At the r2SCAN+rVV10 level, WAs2 in C2/m shows a volume of the unit cell (Z = 4) of 202.3 Å³.
At the DFT (PBEsol) level, zinc-blende ZnSe in F-43m shows a volume of the unit cell (Z = 4) of 178.8 Å³ and a volume per atom of 22.35 Å³.
According to WC, the magnesium cadmium tungsten nitride MgCd₂WN₄ in I4̄2m has a volume of the unit cell of 232.3 Å³, a number of formula units Z of 2 and a volume per atom of 14.52 Å³.
According to SevenNet-l3i5 (machine-learned potential), MgSrZn2O4 in I-42m has a volume of the unit cell of 213.0 Å³ and a number of atoms in the cell of 16.
According to Hartree-Fock, Pb₃PtS₇Te in R3m has a volume of the unit cell (hexagonal axes) of 1123 Å³ and a number of formula units Z of 3.
At the r2SCAN0 level, the ytterbium cadmium sulfide Yb₂CdS₄ in Fd3̄m shows a volume of the unit cell (Z = 8) of 1365 Å³.
According to HSE06 hybrid DFT, Rb2MnGeS4 in I-42m has a volume of the unit cell (16 atoms) of 423.1 Å³.
According to TM, In₄N₂AsSb in Pmm2 has a volume of the unit cell of 178.5 Å³ and a number of formula units Z of 1.
At the r2SCAN meta-GGA level, the scandium hafnium carbide Sc₂Hf₄C₇ in I4/mmm shows a volume of the unit cell (26 atoms) of 314.3 Å³ and a volume per atom of 12.09 Å³.
According to r2SCAN meta-GGA, the platinum zinc lead oxide PtZnPb₂O₆ in R3 has a volume of the unit cell (hexagonal axes) of 385.7 Å³ and a number of atoms in the cell of 30.
According to r2SCAN meta-GGA, the barium silver germanide BaAg₂Ge₂ in I4/mmm has a volume of the unit cell (Z = 2) of 230.5 Å³.
At the r2SCAN meta-GGA level, the scandium indium nitride Sc₅InN₆ in C2/m shows a volume of the unit cell of 280.3 Å³ and a number of formula units Z of 2.
According to DFT (PBEsol), the Sc-Co-Ga compound ScCo₂Ga₂ in I4/mmm has a volume of the unit cell (Z = 2) of 145.8 Å³.
According to MACE-MPA-0 (machine-learned potential), purple plague (AuAl₂) has a volume of the unit cell of 222.6 Å³, a number of formula units Z of 4 and a volume per atom of 18.55 Å³.
According to r2SCAN meta-GGA, the lithium chromium fluoride Li₂CrF₄ in C2/m has a volume of the unit cell (14 atoms) of 154.0 Å³ and a volume per atom of 11.00 Å³.
According to r2SCAN+rVV10, Ca₃LaAsSe₃ in I4̄3m has a volume of the unit cell of 1722 Å³ and a number of formula units Z of 8.
At the r2SCAN meta-GGA level, the cesium promethium oxide CsPmO₂ in P6₃/mmc shows a volume of the unit cell of 158.6 Å³ and a number of formula units Z of 2.
According to r2SCAN+rVV10, Ag2Te2O5 in Ima2 has a volume of the unit cell of 530.6 Å³ and a number of formula units Z of 4.
According to r2SCAN+U, CrOF in P21/c has a volume of the unit cell of 126.4 Å³ and a number of atoms in the cell of 12.
According to r2SCAN+rVV10, LaSbSe in P4/nmm has a volume of the unit cell (6 atoms) of 167.2 Å³ and a volume per atom of 27.87 Å³.
At the r2SCAN meta-GGA level, the cerium rhodium platinum silicide Ce₂Rh₃PtSi₄ in Ibam shows a volume of the unit cell (40 atoms) of 678.8 Å³ and a volume per atom of 16.97 Å³.
According to PET-OMat-S (machine-learned potential), the rubidium gold iodide Rb₅AuI₄ in I4/mmm has a volume of the unit cell (20 atoms) of 1028 Å³.
According to r2SCAN meta-GGA, the copper iridium oxide Cu₂IrO₅ in P1 has a volume of the unit cell (Z = 10) of 820.8 Å³.
At the vdW-DF-cx level, RhAs3 in Im-3 shows a volume of the unit cell (32 atoms) of 609.0 Å³.